DFT results

a learned potential (on structures that it relaxed and DFT didn't) run on Be3LiBO5 [P2_1], ion: Li, by: vacancy, directions: 1 finished: activation energy for lithium migration by the vacancy mechanism along the most favourable path, from a machine-learned interatomic potential = 2.29 eV